Simulation summary

1. hexagonal CdHgSeTe in P-6m2: HISS calculated energy band gap 1.05 eV